Calculated properties

crystal; space group; theory; result
Ni3S2; R32; DFT-r2SCAN; unit-cell volume (hexagonal axes, 15 atoms) 198.0 Å³
MgZrRhIn; F-43m; DFT-r2SCAN; "unit-cell volume (16 atoms) 287.4 Å³; volume per atom 17.96 Å³"
HfRuIrTl; F-43m, cubic; DFT (LDA); "unit-cell volume 263.8 Å³; number of atoms in the cell 16; volume per atom 16.49 Å³"
Pt3Au3Zn2Al4; P-3m1, trigonal; revTPSS; "unit-cell volume (12 atoms) 178.7 Å³; volume per atom 14.89 Å³"
PtPd4NiSi3; Pm, monoclinic; DFT-PBEsol; unit-cell volume (Z = 1) 122.6 Å³
LuRuB2; Pnma, orthorhombic; DFT-r2SCAN; "unit-cell volume 189.8 Å³; number of atoms in the cell 16"
VMnB4; P-6m2, hexagonal; DFT-r2SCAN; "unit-cell volume 49.26 Å³; number of atoms in the cell 6"
Y4N2STe2; C2/m; PET-MAD-S 1.6 (machine-learned potential); unit-cell volume (Z = 2) 436.3 Å³
Sc18Sn4N17; P-3m1, trigonal; r2SCAN+rVV10; unit-cell volume (39 atoms) 509.7 Å³
triple perovskite LiBa3Os2O9; -; DFT-r2SCAN; "unit-cell volume (30 atoms) 411.9 Å³; volume per atom 13.73 Å³"
Mg2Pt9Au; P4/mmm, tetragonal; r2SCAN+SOC; unit-cell volume (12 atoms) 184.0 Å³
Cu2AuGa; Pmmn, orthorhombic; DFT-r2SCAN; unit-cell volume (8 atoms) 110.4 Å³
LaYHgZn; F-43m; DFT-HSE06; "unit-cell volume 428.8 Å³; number of formula units Z 4"
Nb2In7C; R-3m, rhombohedral; DFT-PBEsol; "unit-cell volume (hexagonal axes) 646.2 Å³; number of formula units Z 3; volume per atom 21.54 Å³"
Sr6SeTe5; C2/m, monoclinic; DFT-PBEsol; unit-cell volume (Z = 2) 839.3 Å³
RhPt2; P-3m1, trigonal; r2SCAN-L; "unit-cell volume 45.48 Å³; number of formula units Z 1"